DFT results

Compound  Symmetry  Theory  Result
rhombohedral Ce2PH4  R-3m  r²SCAN  E above hull 32 meV atom⁻¹; cohesive energy (E_coh) 3.81 eV per atom; density of states at the Fermi energy 0.66 per eV per atom; γ_band 10.85 mJ/(mol K²); ρ 5.60 g/cm3
tetragonal LaNiSb2  I4/mmm  r²SCAN  E above hull 54 meV atom⁻¹; cohesive energy (E_coh) 4.26 eV per atom; density of states at the Fermi energy 0.66 per eV per atom; γ_band 6.24 mJ/(mol K²); ρ 7.43 g/cm3; SOC-corrected formation energy -0.841 eV per atom